Formula; Space group; Theory; Result
Sc8ZnCuSe2S4; No. 12; DFT-PBEsol; "cell volume V 579.7 Å³; number of formula units Z 2"
Sn2GeSi5; No. 35; GFN1-xTB (tight binding); unit cell volume (16 atoms) 377.9 Å³
Hf5ZrGa3O3; No. 8; DFT-PBEsol; "cell volume 363.4 Å³; number of formula units Z 2"
8H-zinc sulfide; -; DFT-PBEsol; "cell volume V 308.2 Å³; number of formula units Z 8"
zinc blende gallium antimonide; No. 216; PBEsol+D3(BJ); "volume of the unit cell 224.9 Å³; number of atoms in the cell 8"
Fe2Co7Al2B8; No. 119; DFT-r2SCAN; "volume of the unit cell (Z = 2) 321.1 Å³; volume per atom 8.450 Å³"
SrNi2In2; No. 12; DFT-PBEsol; "cell volume V 207.4 Å³; number of atoms in the cell 10"
ScTi2N3; No. 71; DFT-r2SCAN; "cell volume 120.2 Å³; number of formula units Z 2"
Pb3Cd3STe5; No. 47; DFT-PBE; "cell volume 371.0 Å³; number of atoms in the cell 12"
Heusler Rh2MnSi; -; DFT-PBEsol; "volume of the conventional unit cell 206.7 Å³; number of atoms in the cell 16; volume per atom 12.92 Å³"
Pb2SeTe; Pmmn; PET-OMat-S (machine-learned potential); "volume of the unit cell 261.6 Å³; number of formula units Z 2"
zinc blende cadmium telluride; No. 216; PET-OMat-S (machine-learned potential); "unit cell volume 291.0 Å³; number of atoms in the cell 8"
SrRuIrAs2; No. 119; rev-vdW-DF2; "conventional cell volume 200.0 Å³; number of atoms in the cell 10"
B2 rhodium aluminide; -; DFT-r2SCAN; "unit-cell volume 26.40 Å³; number of formula units Z 1; volume per atom 13.20 Å³"
PbAuF8; No. 12; DFT-PBE; volume of the conventional unit cell (20 atoms) 346.8 Å³
Ni4In2Sn5Bi; No. 111; DFT-HSE06; "unit cell volume 244.0 Å³; number of atoms in the cell 12"
TaZnGa2; P4/mmm; DFT-r2SCAN; unit cell volume (Z = 1) 61.10 Å³
Mn3SiGe; No. 166; DFT-r2SCAN; cell volume V (hexagonal axes, 30 atoms) 432.2 Å³
C15 ZrV2; Fd-3m; DFT-PBEsol; "cell volume (Z = 8) 381.8 Å³; volume per atom 15.91 Å³"
Ti4NbGa3; I4/mcm; DFT-r2SCAN; "volume of the unit cell 525.1 Å³; number of atoms in the cell 32; volume per atom 16.41 Å³"
nickel trialuminide; No. 47; DFT-HSE06; conventional cell volume (4 atoms) 55.75 Å³
CdSnPSb; No. 160; PW91; "conventional cell volume (hexagonal axes) 382.1 Å³; number of atoms in the cell 12"
NaCu4S3O; No. 156; DFT-PBE; "cell volume V (9 atoms) 145.3 Å³; volume per atom 16.15 Å³"
Rh3Ga; No. 221; DFT-PBEsol; unit cell volume (4 atoms) 54.41 Å³
Nb4TiCN4; No. 187; rSCAN; "unit cell volume 109.1 Å³; number of formula units Z 1"
LaF3; P63/mmc; MACE-MPA-0 (machine-learned potential); cell volume V (Z = 2) 112.2 Å³
CsRbFeH4; No. 119; DFT (LDA); "unit cell volume 283.1 Å³; number of atoms in the cell 14"
NdCuSi; No. 194; PBEsol+U; "unit cell volume 117.3 Å³; number of atoms in the cell 6"
zirconium germanate; No. 119; rSCAN; volume of the conventional unit cell (Z = 2) 148.7 Å³
HZO; No. 88; MACE-MPA-0 (machine-learned potential); "volume of the unit cell 277.0 Å³; number of atoms in the cell 24; volume per atom 11.54 Å³"
Ta3CrAl2C2; No. 156; SevenNet-l3i5 (machine-learned potential); cell volume (8 atoms) 110.3 Å³
Na3DyBi2Se6; C2/m; r²SCAN+rVV10; "cell volume 622.8 Å³; number of atoms in the cell 24"